Computed values

Si1 Ti3 (space group Pm-3n)
functional: PBEsol+DMFT
γ_el: 16.680 mJ/(mol K²)

Au2 Ba5 Zn1 (space group I4/mcm)
functional: r²SCAN
distance to the convex hull: 27 meV per atom
E_coh: 2.75 eV atom⁻¹
D(E_F): 0.81 per eV per atom
γ_bare: 15.28 mJ/(mol K²)
density ρ: 5.98 g/cc
formation energy E_f calculated with spin–orbit coupling (SOC): -0.445 eV atom⁻¹

N8 Sc4 Ta3 Ti1 (space group R-3m)
functional: r²SCAN
distance to the convex hull: 102 meV per atom
E_coh: 7.00 eV atom⁻¹
D(E_F): 0.34 per eV per atom
γ_bare: 13.0 mJ/(mol K²)
density ρ: 8.56 g/cc
formation energy E_f calculated with spin–orbit coupling (SOC): -1.812 eV atom⁻¹

bcc vanadium metal (V)
functional: PBEsol+DMFT
γ_el: 5.527 mJ/(mol K²)
lab value: Sommerfeld coefficient = 9.6 mJ/(mol K²)